Simulation summary

crystal  symmetry  theory  result
copper rhodium sulfide Cu3Rh3S8  R-3m, no. 166  DFT-r2SCAN  ħω_p (intraband, unscreened) 1.68 eV; minimum Drude plasma frequency over polarization directions 1.26 eV; lowest plasmon frequency 21.09 eV; solar-weighted absorptance of an optically thick sample 58 %; visible transmittance T_vis at a film thickness of 10 nm 35 %; spectral width of the indefinite-permittivity range 0.00 eV
silver indium tungsten oxide AgInW2O8  C2/c, no. 15  DFT-r2SCAN  valence-band hole effective mass at an angle of 10° to the reciprocal axis a* 2.2 m_0; hole band mass in a direction inclined at 10° to [001] 4.8 m_0; b-axis hole effective mass 9.7 m_0